First-principles data

Within r2SCAN meta-GGA, a (1 0 0) slab of CoVO4 (C2/m, monoclinic) (thickness t = 11.0 Å) is found to have a specific surface energy of 1.1 J m-2.
a bilayer with HfSe2 on top of PdSe2 was studied in HSE06 with r2SCAN's spin-orbit shift, where its calculated band gap of PdSe2 equals 2.25 eV and its calculated band gap of HfSe2 equals 1.13 eV.
Within r2SCAN meta-GGA, a (1 1 1) slab of ZrS (P4/nmm, tetragonal) (S-terminated, with Zr beneath) is found to have a work function of 3.1 eV.
Within GFN1-xTB (tight binding), Nb8Re (I4/mmm, tetragonal) (at p = 4 GPa) is found to have an average volume per atom of 18 Å3/atom.